First-principles data

formula & space group & theory & remark & result \\
\hline
Al4 Br4 S2 Se1 Te1 & P1 & HSE06+D3 & - & unit cell volume (Z = 1) 363.3 Å³; volume per atom 30.27 Å³ \\
Rh5 Ta3 & Cmmm & HSE & - & unit cell volume 241.6 Å³; number of formula units Z 2; volume per atom 15.10 Å³ \\
Cd1 Cu2 S4 Si1 & Pmn2$_1$ & r2SCANh & - & unit cell volume 306.2 Å³; number of formula units Z 2 \\
Ir5Zn & P4/mmm & r²SCAN & - & unit cell volume (6 atoms) 84.60 Å³ \\
Ga4 In1 P5 & R3m & GGA-PBE & - & unit cell volume (hexagonal axes, 30 atoms) 664.2 Å³ \\
SnZn2Se2Te & P3m1 & DFT-LDA & doubtful: it relaxed to a cell whose proportions differ from the given one's by over 8% & unit cell volume 130.4 Å³; number of formula units Z 1 \\
Ga1 Mg1 Pd2 & Fm$\bar{3}$m & PET-OMAD-S (machine-learned potential) & - & unit cell volume (Z = 4) 234.7 Å³ \\
Al1 O4 Sc1 Zn1 & R3m & DFT-LDA & - & unit cell volume (hexagonal axes) 231.4 Å³; number of formula units Z 3 \\
Bi4 Cl7 O4 Y1 & P$\bar{1}$ & HSE06+D3 & - & unit cell volume 665.6 Å³; number of atoms in the cell 32 \\
In3 Sb1 Se2 & I4/mmm & r2SCAN+rVV10 & - & unit cell volume 308.2 Å³; number of atoms in the cell 12; volume per atom 25.68 Å³ \\
L12 ScGa$_3$ & Pm$\bar{3}$m & GGA-PBEsol & - & unit cell volume (4 atoms) 66.22 Å³ \\
Ta8W & P-31m & r²SCAN & - & unit cell volume (9 atoms) 159.9 Å³ \\
RbHfAsS & P21/m & r²SCAN & - & unit cell volume (Z = 2) 205.4 Å³; volume per atom 25.68 Å³ \\
LaAlO$_3$ (lanthanum aluminate) & I4/mcm & SevenNet-l3i5+D3(BJ) (machine-learned potential) & - & unit cell volume 217.9 Å³; number of atoms in the cell 20 \\
Bi1 O2 Sb1 Te2 & Cmmm & optB88-vdW & - & unit cell volume (12 atoms) 305.8 Å³; volume per atom 25.48 Å³ \\
Cd$_2$SnO$_4$ (cadmium stannate) & Fddd & MACE-MPA-0 (machine-learned potential) & - & unit cell volume 844.4 Å³; number of atoms in the cell 56 \\
Al2 As1 In2 P1 Sb2 & Fmm2 & GGA-PBEsol & - & unit cell volume 885.1 Å³; number of formula units Z 4 \\
As2 Fe1 Na1 O6 & R3 & GGA-PBEsol & not the ground state & unit cell volume (hexagonal axes, 30 atoms) 370.1 Å³ \\
Hg3 Te4 Zn1 & Amm2 & r²SCAN & - & unit cell volume 537.2 Å³; number of atoms in the cell 16 \\
Cs2 Hg1 S8 Sn3 & P2$_1$2$_1$2$_1$ & B3LYP & it relaxed far from the starting structure & unit cell volume 2097 Å³; number of atoms in the cell 56 \\
F40 Li1 Ni7 Si1 Y7 & P1 & r2SCAN+U & - & unit cell volume (56 atoms) 781.8 Å³ \\
alpha-Zn3P2 & P42/nmc & GGA-PBE & - & unit cell volume (40 atoms) 754.0 Å³ \\
Rb2TiCl5F & I4mm & r2SCAN+rVV10 & - & unit cell volume 463.9 Å³; number of formula units Z 2 \\
Pd4 Se1 & P$\bar{4}$2$_1$c & r²SCAN & - & unit cell volume 158.2 Å³; number of formula units Z 2; volume per atom 15.82 Å³ \\